| Crystal | Space group | Functional | Remark | net magnetic moment per f.u. [Bohr magnetons] |
|---|---|---|---|---|
| KNaAu2O4 | P2/m | r2SCAN+rVV10 | - | 0.00 |
| Co3Pt2Ni3 | Pmmm | r2SCAN | another spin order may be lower | 9.11 |
| Bi1 Ga1 Mn1 O5 | Pbam | r2SCAN+U | - | 0.00 |
| Fe8 Mo1 Ti2 W1 | P3m1 | PBEsol | doubtful; another spin order may be lower | 1.85 |
| Co3 Cu2 Ni1 Pt2 Ru8 | I4mm | PBEsol | another spin order may be lower | 3.67 |
| Ba2CeO4 | P21/c | r2SCAN | - | 0.00 |
| Cd2 Ni1 | P4/mmm | r2SCAN | - | 0.00 |
| Hg3 Os1 | Pm-3m | r2SCAN | - | 0.00 |
| Al1 Co1 Mo1 Ti3 | Amm2 | r2SCAN | another spin order may be lower | 0.63 |
| In24 O1 Ra27 Rb1 Se19 | Cm | r2SCAN+rVV10 | - | 0.00 |
| Al2Te2Se | Cc | r2SCAN+rVV10 | - | 0.00 |
| Mg2 Ni2 Sc3 | Cmmm | PBEsol | - | 0.19 |
| Pt4Ni2Pd3 | Immm | PBEsol | another spin order may be lower | 3.25 |
| KPrSiSe4 | P21 | r2SCAN | 4f moments left out | 0.00 |
| Sc3Ag2C | Cmmm | r2SCAN | - | 1.05 |
| Cl4 Cs2 Se1 Zr1 | Cmcm | r2SCAN | - | 0.00 |